Calculations on VRbF4 (P-62m) with a learned potential, on slabs that it relaxed and DFT didn't yield a mean surface energy of the equilibrium shape, from slabs that a learned potential relaxed and DFT didn't of 0.37 J/m², a share of the equilibrium shape on its main form of face, from slabs that a learned potential relaxed and DFT didn't of 69 %, a flatness of the equilibrium shape, from slabs that a learned potential relaxed and DFT didn't of 1, an elongation of the equilibrium shape, from slabs that a learned potential relaxed and DFT didn't of 1.76 and a sphericity of the equilibrium shape, from slabs that a learned potential relaxed and DFT didn't of 0.89.

Calculations on Sn6SiGe3 (Imm2) with DFT-PBEsol yield a density of states within about 0.2 eV of the Fermi level of 0.112 states/eV per atom.

Calculations on ScAgBaS3 (Cmcm) with r2SCAN shifted to the HSE06 gap yield a refractive index at long wavelengths of 2.52, an electronic permittivity of 6.37, a refractive index at 589 nm of 2.73, a birefringence at long wavelengths of 0.101, a birefringence at 589 nm of 0.151 and an onset of direct absorption at 1 per μm of 2.43 eV.

Calculations on InSc2Ge2 (P4/mbm) with DFT-r2SCAN yield an absorption of a small sphere in water (400 to 700 nm) of 11 μm²/μm³ and an absorption of a small sphere in water (700 to 1350 nm) of 4.4 μm²/μm³.

Calculations on Sr6MnInB6O18 (P-1) (T = 600 K) with r2SCAN+U yield a frequency below which heat is carried (50%) of 59 cm-1 and a frequency below which heat is carried (90%) of 148 cm-1.

Calculations on the 237Np Mössbauer effect in NpKCl6 (R-3) with r2SCAN+rVV10 yield an isomer shift against NpAl2 (Np) of -27 mm/s.

Calculations on Zn3Au2 (Cmcm) with DFT-r2SCAN yield a nearest neighbours (Au–Zn) of 2.69 Å.

With DFT-r2SCAN, we obtain for SnPdLi4 (Cmcm) a states at Fermi level with spin-orbit coupling of 0.26 per eV per atom.

With r2SCAN+rVV10, we obtain for an In_Ge center (site 2 of 2) in Ge2Bi2Te5 (R3m) (substitution level 1/8) a substitution energy of -0.46 eV.

With G0W0@HSE06 with spin-orbit coupling, we obtain for InBi (indium bismuthide) (F-43m) an inversion energy by G0W0 (negative if inverted) of -2.19 eV, a margin of the class by G0W0 of 2.19 eV and a lasting inversion energy by G0W0 of -2.19 eV.

With DFT-r2SCAN, we obtain for GaNi5Sc12 (Immm) a unscreened plasma energy of free electrons of 1.84 eV, a least unscreened plasma energy over polarisations of 1.51 eV, a lowest plasmon of 13.36 eV, a plasmonic quality −ε1/ε2 at 633 nm of 0.12, a sunlight absorbed by an opaque piece of 43 % and a daylight through a 10 nm film of 27 %.

With r2SCAN+rVV10, we obtain for WSc2MgTe6 (P1) a volume of 28.0 Å³ per atom.

With HISS, we obtain for ScY5C4 (C2/m) a density of states within about 0.4 eV of the Fermi level of 0.212 states/eV per atom and an energy of mixing from Y3C2 and Sc3C2 in the P-3m1 structure of 33.84 meV/atom.

With DFT-r2SCAN, we obtain for BaAl(BO3)F2 (BABF) (P-62c) a strongest infrared line of 1288 cm-1, a strongest infrared line's intensity of 1381 km/mol, a total infrared intensity of 4774 km/mol and a highest polar longitudinal frequency of 1384 cm-1.

With DFT-r2SCAN, we obtain for SnZn2Ir4Mg (P4/mmm) a field gradient Vzz (Mg) of -0.11 ×10²¹ V/m², a field gradient's asymmetry (Mg) of 0.00, a quadrupole coupling size (Mg) of 0.539 MHz, a highest NQR line (Mg) of 0.162 MHz, a field gradient Vzz (Sn) of 1.64 ×10²¹ V/m² and a field gradient's asymmetry (Sn) of 0.00.

Calculations on CdS (cadmium sulfide) (R3m) with r2SCAN+rVV10 yield a vibrational free energy (50 K) of 31 meV/atom, a vibrational free energy (100 K) of 25 meV/atom, a vibrational free energy (200 K) of 3 meV/atom, a vibrational free energy (298 K) of -30 meV/atom, a vibrational free energy (600 K) of -174 meV/atom and a vibrational free energy (1000 K) of -423 meV/atom.

Calculations on Cd5Au2Ca (Immm) with DFT-r2SCAN yield a volume of 22.4 Å³ per atom.

With DFT-r2SCAN, we obtain for Y2NiPt3Al4 (P-4m2) an electrons per atom (filled shells, Y 4d) of 1.9, a band centre from the Fermi level (filled shells, Y 4d) of -2.63 eV, an electrons per atom (filled shells, Ni 3d) of 8.9, a band centre from the Fermi level (filled shells, Ni 3d) of -2.05 eV, an electrons per atom (filled shells, Pt 5d) of 9.0 and a band centre from the Fermi level (filled shells, Pt 5d) of -4.09 eV.

Calculations on Ag2CuLa (C2/c) with DFT-r2SCAN yield a volume of 20.9 Å³ per atom.

With DFT-r2SCAN, we obtain for SnZr3O8 (P-4m2) a volume of 14.2 Å³ per atom.

With r2SCAN+rVV10, we obtain for SnGaIn2Se6 (C2/c) a states at Fermi level with spin-orbit coupling of 0.17 per eV per atom.

Calculations on MgEuRb2Sb2 (P-4m2) with r2SCAN+rVV10 yield a calculated least direct gap of 0.37 eV and a calculated band gap with spin-orbit coupling of 0.15 eV.

Calculations on GaTeI (Pmn21) with r2SCAN shifted to the HSE06 gap with spin–orbit coupling yield a refractive index at long wavelengths of 2.59, an electronic permittivity of 6.70, a refractive index at 589 nm of 2.92, a birefringence at long wavelengths of 0.068, a birefringence at 589 nm of 0.196 and an onset of direct absorption at 1 per μm of 2.31 eV.

With r2SCAN+rVV10 shifted to the HSE06 gap, we obtain for C10H14F3NO3S (P21) a refractive index at 589 nm (at 37° from a) of 1.57, a refractive index at 589 nm (along b) of 1.58 and a refractive index at 589 nm (at 16° from c) of 1.70.

With r2SCAN+rVV10, we obtain for PuAcNa2Se4 (P2/m) a field gradient Vzz (Ac) of 10.4 ×10²¹ V/m² and a field gradient's asymmetry (Ac) of 0.54.

Calculations on amorphous Si0.66B0.19Ge0.15O1.905 with r2SCAN+rVV10 (remark: a learned potential made the glass; the cells have voids) yield a harmonic heat capacity (100 K) of 0.264 J/(g K), a harmonic heat capacity (150 K) of 0.400 J/(g K), a harmonic heat capacity (200 K) of 0.514 J/(g K), a harmonic heat capacity (250 K) of 0.611 J/(g K), a harmonic heat capacity (300 K) of 0.692 J/(g K) and a harmonic heat capacity (400 K) of 0.819 J/(g K).

With PBEsol+DMFT, we obtain for L12 Pd3V (biaxially strained by +1% in the (001) plane) a largest lasting moment of a d shell in the paramagnet of 1.737 μB, a largest instantaneous moment of a d shell of 2.440 μB and a mass enhancement of the quasiparticles of 2.633.

Calculations on PbInI2Cl (Cmcm) with r2SCAN+rVV10 yield a distance to the next valence band of 0.12 eV.

With DFT-r2SCAN, we obtain for MoMnFe2 (F-43m) a reflectance (450 nm) of 59 %, a reflectance (550 nm) of 58 %, a reflectance (633 nm) of 61 % and a reflectance (650 nm) of 61 %.

Calculations on AlIn3F6 (Fmmm) with r2SCAN with spin–orbit coupling (remark: The undoped crystal's own electrons and holes change the coefficient by 10 μV/K or more up to 10¹⁸ per cm³ at 900 K, and the second set's often at heavier doping and lower temperature too. Those values hang on the gap, and on giving electrons and holes the same relaxation time. r2SCAN usually makes a gap too narrow. HSE06 gives these bands a gap of 1.75 eV) yield a undoped conductivity over relaxation time (a, 600 K) of 0.00015 ×10¹⁸ per Ω m s, a undoped conductivity over relaxation time (a, 900 K) of 0.017 ×10¹⁸ per Ω m s, a undoped conductivity over relaxation time (b, 600 K) of 2.5e-05 ×10¹⁸ per Ω m s, a undoped conductivity over relaxation time (b, 900 K) of 0.0027 ×10¹⁸ per Ω m s, a undoped conductivity over relaxation time (c, 600 K) of 1.1e-05 ×10¹⁸ per Ω m s and a undoped conductivity over relaxation time (c, 900 K) of 0.0013 ×10¹⁸ per Ω m s.

Calculations on CaGa2Sb2O7 (R32) with DFT-r2SCAN yield a quadrupole coupling size (Ga) of 0.189 MHz, a highest NQR line (Ga) of 0.094 MHz, a field gradient Vzz (Sb) of -34.3 ×10²¹ V/m², a field gradient's asymmetry (Sb) of 0.00, a quadrupole coupling size (Sb) of 451 MHz and a highest NQR line (Sb) of 135 MHz.

Calculations on Al3GaBAs5 (R3m) (biaxially strained by +1.5% in the (0001) plane) with DFT-PBEsol yield an energy relative to the unstrained cell of 4.631 meV/atom and a mean in-plane stress, positive in tension of 2.305 GPa.